* CaFeIrGe2 (space group I-4m2), -0.75% biaxial strain in the (100) plane: PBEsol+DMFT Sommerfeld coefficient γ 25.500 mJ/(mol K²)
* Ba₂CoN₂ (space group C2/m, monoclinic): PBEsol+DMFT Sommerfeld coefficient γ 42.960 mJ/(mol K²)
* TiIrPt (space group P6₃/mmc, hexagonal): PBEsol+DMFT Sommerfeld coefficient γ 4.569 mJ/(mol K²)
* Co3Ni2Cu2 (space group C2/m): PBEsol+DMFT Sommerfeld coefficient γ 95.76 mJ/(mol K²)
* V₅MoN₆ (space group P6̄2m, hexagonal): PBEsol+DMFT Sommerfeld coefficient γ 6.41 mJ/(mol K²)
* TaCoGe₂ (space group P4/nmm, tetragonal): PBEsol+DMFT Sommerfeld coefficient γ 5.276 mJ/(mol K²)
* TaNb2C2 (space group Immm): PBEsol+DMFT Sommerfeld coefficient γ 4.095 mJ/(mol K²)
* MgTiZn (space group P4/nmm, tetragonal): PBEsol+DMFT Sommerfeld coefficient γ 5.454 mJ/(mol K²)
* ZrNb₃Se₈ (space group R3̄m, rhombohedral): PBEsol+DMFT Sommerfeld coefficient γ 15.24 mJ/(mol K²)
* MoSe₃ (space group P6₃22, hexagonal): PBEsol+DMFT Sommerfeld coefficient γ 5.336 mJ/(mol K²)
* CuGaW₂O₆ (space group R3, rhombohedral): PBEsol+DMFT Sommerfeld coefficient γ 13.30 mJ/(mol K²)
* C15 TaV₂ (space group Fd3̄m, cubic): PBEsol+DMFT Sommerfeld coefficient γ 17.715 mJ/(mol K²)
* Ta₃NbHf₂C₆ (space group P3m1, trigonal): PBEsol+DMFT Sommerfeld coefficient γ 7.91 mJ/(mol K²)
* (110) ScTiCu₄Al₂ surface (space group I4₁/amd, tetragonal), film thickness 6.4 Å: PBEsol+DMFT Sommerfeld coefficient γ 12.336 mJ/(mol K²)
* PdInBi (space group P6₃mc, hexagonal): PBEsol+DMFT Sommerfeld coefficient γ 3.480 mJ/(mol K²)
* Mo₂Sn₃Pb (space group Fmm2, orthorhombic): PBEsol+DMFT Sommerfeld coefficient γ 9.204 mJ/(mol K²)
* PdPt3Se8 (space group R-3): PBEsol+DMFT Sommerfeld coefficient γ 14.51 mJ/(mol K²)
* ZrTiZnGa (space group I4̄m2, tetragonal), (001) biaxial strain, ε = -1.2%: PBEsol+DMFT Sommerfeld coefficient γ 9.036 mJ/(mol K²)
* MgNi₂Sb (space group Immm, orthorhombic): PBEsol+DMFT Sommerfeld coefficient γ 4.396 mJ/(mol K²)
* Fe5GaAl4 (space group P4/mmm): PBEsol+DMFT Sommerfeld coefficient γ 56.49 mJ/(mol K²)
* Mn2Ga2Si (space group P-3m1): PBEsol+DMFT Sommerfeld coefficient γ 81.85 mJ/(mol K²)
* Ir₂CoAl₄ (space group P4/mmm, tetragonal), same cell size and shape as Cu₂CoAl₄: PBEsol+DMFT Sommerfeld coefficient γ 10.073 mJ/(mol K²)
* NbRh₂Cu (space group Fm3̄m, cubic): PBEsol+DMFT Sommerfeld coefficient γ 3.176 mJ/(mol K²)
* Ta₅Mn₄Ni (space group P4/mmm, tetragonal), (001) biaxial strain, ε = +1%: PBEsol+DMFT Sommerfeld coefficient γ 18.49 mJ/(mol K²)